Computed values

Calculations on AgC4N3 [Ima2] with r2SCAN+rVV10 shifted to the HSE06 gap yield a refractive index n_a at 589 nm of 2.10, a n_b(589 nm) of 1.70 and a refractive index along the c axis at 589 nm of 1.98.

Calculations on Ce2N2Se [P6_3/mmc, No. 194] with r2SCAN shifted to the HSE06 gap yield a n_o(589 nm) of 4.36 and a refractive index along the c axis at 589 nm of 4.45.

Calculations on AuPS2 [Cm, No. 8] with r2SCAN+rVV10 shifted to the HSE06 gap yield a n_b(589 nm) of 3.86, a refractive index at 589 nm for light polarized at 48° to a of 3.21 and an index of refraction at 589 nm for light polarized 34° from the c-axis of 4.61.

With r2SCAN shifted to the HSE06 gap, we obtain for NaNb2O8P [P2_12_12_1, No. 19] a refractive index n_a at 589 nm of 2.05, a n_b(589 nm) of 2.03 and a refractive index along the c axis at 589 nm of 1.95.